I4/mcm CuAl2(110) on Cmme Pb2OClF(010) / r2SCAN+rVV10 (remark: this method failed a lab check: work of separation) / work of separation per unit area 0.47 J/m^2
MgHf₂Pt₄Zn (space group R3̄m), +1.2% uniaxial strain along [0001] / r2SCAN+SOC / cell volume per atom 17 A^3/atom
wolframite-type NiMoO₄ / PBEsol+DMFT / largest screened d-shell local moment in the paramagnetic phase 1.837 μB / maximum short-time (τ = 0) d-shell moment 1.887 μB
SrGeS3 (space group C2/m) / r2SCAN+rVV10 / cell volume per atom 24 A^3/atom
L21 TiPd₂In / DFT-PBEsol / cell volume per atom 16 A^3/atom
tetragonal perovskite TiSnO3 (space group P4mm) / a switching path (energies and Berry phases in r2SCAN) / intrinsic ferroelectric switching field E_sw 15.5 MV/cm
KMgVBr₆ (space group C2/c) / r2SCAN+U+rVV10 / E_VBM − E_VBM(opposite spin) 0.46 eV / energy of the other spin channel's band edge above the conduction band minimum 1.25 eV
Ti₆VMn₂ (space group C2/m) / DFT-r2SCAN / plasma energy 2.72 eV / v_F,rms 2.12 ×10⁵ m/s / electrical resistivity times electron MFP 15.3 ×10⁻¹⁶ Ω m² / minimum plasma frequency 1.35 eV / largest principal value of ω_p 4.23 eV / resistivity–mean free path product along the best axis 6.56 ×10⁻¹⁶ Ω m²
Fddd TiGe₂ (111) grown on I4̄2d CuAlS₂ (101) / r2SCAN+rVV10 (remark: this method failed a lab check: work of separation) / work of separation per unit area 0.86 J/m^2
Pbcm PbO (100)/P4₂/mnm TiO₂ (101) stack / r2SCAN+rVV10 with HSE06 band edges / VBO (PbO relative to TiO₂) 2.11 eV / CBO (PbO relative to TiO₂) 1.64 eV
LaRuGe(100) slab (space group P4/nmm), 4.3 Å film / DFT-HSE06 / work function φ 3.4 eV
ScGe on InAlAs₂ (001) / r2SCAN with HSE06 band edges (remark: this method failed its lab check) / φ_Bn 0.27 eV / φ_Bp 1.09 eV